{"formula": "NaBaAgSnTe4", "sg": "I-4", "xc": "r2SCAN", "harmonic average of the effective mass of holes over crystal directions [mₑ]": 1.096, "maximum zone-centre phonon frequency ω_max of the modelled cell [cm⁻¹]": 186.5}
{"formula": "Y2RuGeSi", "sg": "C2/m", "xc": "r2SCAN", "occupation n_4d per Y atom": 2.1, "normalized first moment of the occupied Y 4d projected density of states about EF [eV]": -2.32, "occupation n_4d per Ru atom": 7.5, "normalized first moment of the occupied Ru 4d projected density of states about EF [eV]": -2.46, "occupation n_4s per Ge atom": 1.3, "normalized first moment of the occupied Ge 4s projected density of states about EF [eV]": -8.73}
{"formula": "PtAuAl4", "sg": "P4/mmm", "xc": "PBEsol+SOC", "ΔSC [meV]": 0.021, "London penetration depth λL [nm]": 33, "ξ [nm]": 7000, "γ (with electron-phonon mass enhancement) [mJ/(K² mol of formula units)]": 6.9, "Fermi-level density of states g(EF) summed over spin [per eV per atom]": 0.36, "plasma frequency ωp [eV]": 7.0}
{"formula": "dimanganese boride", "sg": "I4/mcm", "case": "+1.5% [100] uniaxial strain", "xc": "BEEF-vdW", "mean density of states in a window of roughly ±0.2 eV centred on EF [states/eV per atom]": 0.902, "elastic strain energy [meV atom⁻¹]": 2.324, "applied uniaxial stress (σ > 0 for tension) [GPa]": 5.671}
{"formula": "Ca2PtSnO6", "sg": "P2_1/c", "xc": "r2SCAN", "energy above hull (E_hull) [meV atom⁻¹]": 37, "energy of cohesion [eV/atom]": 5.13, "calculated density [g/cm³]": 6.79, "formation energy E_f calculated with spin–orbit coupling (SOC) [eV/atom]": -2.119}
{"formula": "SrNp2N4", "sg": "I41/amd", "xc": "r2SCAN shifted to the HSE06 gap", "n∞": 2.56, "ε∞": 6.54, "n(589 nm)": 2.90, "birefringence Δn at long wavelengths": 0.444, "birefringence value (Δn) at λ = 589 nm": 0.466, "energy at which direct absorption first reaches 1 per micrometre [eV]": 2.40}
{"formula": "C18H17ClN2O2", "sg": "P-1", "xc": "r2SCAN+rVV10", "energy above hull (E_hull) [meV atom⁻¹]": 272, "energy of cohesion [eV/atom]": 4.96, "calculated density [g/cm³]": 1.47}
{"formula": "FeZr6Br14", "sg": "Cmce", "xc": "r2SCAN+rVV10", "electric field gradient (EFG) Vzz at iron nuclei [×10²¹ V/m²]": -0.44, "electric field gradient asymmetry η at the iron nucleus": 0.56}
{"formula": "ordered Ga0.625Al0.375As", "sg": "R3m", "case": "uniaxial ε_[11-20] = +1%, ε⊥ = 0", "xc": "PBEsol", "harmonic average of the effective mass of holes over crystal directions [mₑ]": 0.129, "elastic strain energy [meV atom⁻¹]": 0.850, "applied uniaxial stress (σ > 0 for tension) [GPa]": 1.306}
{"formula": "Ti6ZnSi", "sg": "Pm-3", "xc": "PBEsol", "lowest q = 0 optical phonon frequency ν_opt (minus sign if imaginary) [cm⁻¹]": 162.1, "electron-phonon coupling strength λ": 0.644, "electron mean free path at 300 K [nm]": 1.919}
{"formula": "ScInAl2N4", "sg": "P2/m", "xc": "PBEsol", "static dielectric constant κ": 31.8}
{"formula": "LiBaBS3", "sg": "P21/c", "case": "electrons", "xc": "HSE06+SOC", "absolute Seebeck coefficient S(T = 600 K) at doping level N = 1e+18 cm⁻³ [uV/K]": -548, "absolute Seebeck coefficient S(T = 600 K) at doping level N = 1e+19 cm⁻³ [uV/K]": -351, "absolute Seebeck coefficient S(T = 600 K) at doping level N = 1e+20 cm⁻³ [uV/K]": -167, "absolute Seebeck coefficient S(T = 600 K) at doping level N = 1e+21 cm⁻³ [uV/K]": -61}